Simulation summary

compound  symmetry  theory  result
ordered Rb1.5K0.5HgPb  Pm  DFT (PBEsol)  volume of the unit cell 324.2 Å³; number of atoms in the cell 8
BaSrZnSeO6  F-43m  MACE-MPA-0+D3(BJ) (machine-learned potential)  volume of the unit cell 499.7 Å³; number of formula units Z 4
hexagonal manganese antimonide  -  r2SCAN meta-GGA  unit cell volume (4 atoms) 86.44 Å³; volume per atom 21.61 Å³
Cs2PdHgI6  I4/mmm  DFT (PBE)  unit-cell volume 897.8 Å³; number of atoms in the cell 20; volume per atom 44.89 Å³
PtNiSi  P3m1  PET-OMat-S (machine-learned potential)  unit cell volume 81.52 Å³; number of formula units Z 2
YGaOSe2  P4/nmm  DFT-LDA  conventional cell volume 184.6 Å³; number of atoms in the cell 10
Li2CdGe  I4/mmm  r2SCAN meta-GGA  unit cell volume 132.2 Å³; number of formula units Z 2
BiCm3Ru4O14  C2  r2SCAN meta-GGA  volume of the unit cell 553.1 Å³; number of atoms in the cell 44